Simulation summary

- Al3Zr5C2 (Pmmn): r²SCAN unit-cell volume 691.2 Å³, number of formula units Z 4
- Hg3Ag (Cmmm): LDA unit-cell volume (Z = 2) 162.4 Å³
- tetragonal SrTiO3 (I4/mcm): r²SCAN unit-cell volume (20 atoms) 239.7 Å³
- CaAuBF10 (R-3): r2SCAN+rVV10 unit-cell volume (hexagonal axes) 988.3 Å³, number of formula units Z 6
- CuNiLa2As2 (P-6m2): SevenNet-l3i5 (machine-learned potential) unit-cell volume (Z = 1) 127.4 Å³, volume per atom 21.24 Å³
- MgPd2Pt (P4/mmm): PET-MAD-S 1.6 (machine-learned potential) unit-cell volume (Z = 1) 60.70 Å³, volume per atom 15.17 Å³
- Ga2AlAs3 (P3m1): MACE-MPA-0 (machine-learned potential) unit-cell volume 141.3 Å³, number of atoms in the cell 6
- monazite-type neodymium orthoarsenate: r²SCAN unit-cell volume (24 atoms) 319.4 Å³